TaBa2O4 (I4/mmm, no. 139) was studied in r2SCAN, where its unit cell volume equals 224.3 Å³, its number of atoms in the cell equals 14 and its volume per atom equals 16.02 Å³.
Within Tersoff (force field), ordered Ge0.3125Si0.6875 (Pm, no. 6) is found to have a cell volume of 332.7 Å³ and a number of atoms in the cell of 16.
AlKSe2 (C2/c, no. 15) was studied in r2SCANh, where its unit cell volume (64 atoms) equals 1807 Å³.
Within HSE12, Pb2AgCa (P4/nmm, no. 129) is found to have a volume of the unit cell of 215.2 Å³, a number of atoms in the cell of 8 and a volume per atom of 26.90 Å³.
CoPdOSe (R3m, no. 160) was studied in PBEsol, where its volume of the conventional unit cell (hexagonal axes, Z = 3) equals 164.7 Å³ and its volume per atom equals 13.73 Å³.
BaAl2ZrO6 (P4/mmm) was studied in WC, where its volume of the conventional unit cell equals 104.8 Å³ and its number of formula units Z equals 1.
Within MS-B86bl, TaGaO4 (F-43m, no. 216) is found to have a volume of the unit cell (24 atoms) of 607.9 Å³.
Within PET-OMat-S (machine-learned potential), IrCo3C (Pm-3m, no. 221) is found to have a conventional cell volume (5 atoms) of 53.94 Å³ and a volume per atom of 10.79 Å³.
SnAl2PbO6 (Amm2, no. 38) was studied in BLYP, where its volume of the unit cell (20 atoms) equals 247.2 Å³.
Within PBEsol, Fe2V3Nb3 (Fmmm, no. 69) is found to have a unit cell volume of 442.3 Å³ and a number of formula units Z of 4.
Within CHGNet 0.3.0 (machine-learned potential), TaO2F (P4/mmm) is found to have a volume of the conventional unit cell of 62.23 Å³, a number of formula units Z of 1 and a volume per atom of 15.56 Å³.
Ag3RhNb2S6 (R-3m) was studied in r2SCAN, where its conventional cell volume (hexagonal axes, Z = 3) equals 691.6 Å³.
AlLa3 (Pm-3m, no. 221) was studied in r2SCAN, where its unit cell volume (Z = 1) equals 124.1 Å³ and its volume per atom equals 31.03 Å³.
Rb2TeCl4I2 (I4/m, no. 87) was studied in r2SCAN-L, where its unit cell volume equals 635.1 Å³ and its number of atoms in the cell equals 18.
Within r2SCAN, InPdRuCd (F-43m, no. 216) is found to have a cell volume V (16 atoms) of 266.3 Å³.
Within r2SCAN, PdMgSr4Si2 (I4/mcm, no. 140) is found to have a unit cell volume (32 atoms) of 871.0 Å³ and a volume per atom of 27.22 Å³.
Within r2SCAN, Cs2ZrTe3O12 (P4332) is found to have a cell volume of 1114 Å³ and a number of formula units Z of 4.
Within SevenNet-l3i5 (machine-learned potential), AlPtYGe (Cmcm, no. 63) (remark: doubtful: it relaxed to a cell whose proportions differ from the given one's by over 8%) is found to have a volume of the unit cell (Z = 4) of 314.9 Å³ and a volume per atom of 19.68 Å³.
C2H3N3OS (P-1) was studied in r2SCAN+rVV10, where its volume of the conventional unit cell equals 634.8 Å³ and its number of atoms in the cell equals 60.
AlV3Ta2 (R-3m, no. 166) was studied in HSE06, where its unit cell volume (hexagonal axes) equals 269.0 Å³, its number of formula units Z equals 3 and its volume per atom equals 14.94 Å³.
Within PBEsol+D3(BJ), ZnLu2S4 (Fd-3m, no. 227) is found to have a unit cell volume of 1201 Å³ and a number of formula units Z of 8.
NbSiBi (P4/nmm, no. 129) was studied in r2SCAN, where its volume of the conventional unit cell equals 117.4 Å³, its number of atoms in the cell equals 6 and its volume per atom equals 19.57 Å³.
CsCl-type RhY was studied in r2SCAN, where its cell volume equals 39.98 Å³, its number of atoms in the cell equals 2 and its volume per atom equals 19.99 Å³.
Li4Ni3Fe4O11 (Imm2) was studied in r2SCAN+U, where its volume of the conventional unit cell equals 389.4 Å³ and its number of formula units Z equals 2.
HfThN2 (R-3m, no. 166) was studied in r2SCAN, where its volume of the unit cell (hexagonal axes) equals 168.7 Å³, its number of atoms in the cell equals 12 and its volume per atom equals 14.06 Å³.
Within PET-OMAD-S (machine-learned potential), IrSnNb6 (Pm-3, no. 200) is found to have a cell volume V of 139.3 Å³ and a number of atoms in the cell of 8.
Within PBE0, rock-salt BaO (Fm-3m, no. 225) is found to have a cell volume V (Z = 4) of 169.0 Å³.
Within rev-vdW-DF2, SnI4 (P-43m, no. 215) is found to have a unit-cell volume (5 atoms) of 229.1 Å³.
Rb5AuI4 (I4/mmm) was studied in PET-MAD-S 1.6+D3(BJ) (machine-learned potential), where its unit-cell volume (20 atoms) equals 947.2 Å³.
Within r2SCAN, Cs2C2O4 (P21/c) is found to have a conventional cell volume (Z = 4) of 619.2 Å³ and a volume per atom of 19.35 Å³.
ordered In0.75Ga0.25N (P-43m, no. 215) was studied in PBEsol, where its unit cell volume equals 115.1 Å³ and its number of atoms in the cell equals 8.
AuMg3 (P63/mmc, no. 194) was studied in PBE, where its cell volume equals 164.0 Å³ and its number of formula units Z equals 2.